- V2SeS3N6Cl4 in P1: r2SCAN+D3(BJ) (remark: doubtful) formation energy -0.39 eV per atom